compound & symmetry & functional & remark & result \\
\hline
ErNaSe₂ & R3̄m, #166 & r²SCAN shifted to the HSE06 gap & 4f levels left out & direct absorption onset at α = 1 μm⁻¹ 3.80 eV; theoretical optical absorption onset relative to Eg 1.09 eV; direct absorption onset at α = 10 μm⁻¹ 3.85 eV; direct absorption coefficient at 589 nm 0.00 per μm; ideal PCE at 0.5 μm absorber thickness (direct transitions only) 0.2 % \\
K2LiNbO4 & P21/c & r²SCAN & - & electron effective mass at 18° from [101] 0.59 m_0; electron m* (∥ b) 0.60 m_0; electron effective mass at 17° from [101̄] 0.65 m_0 \\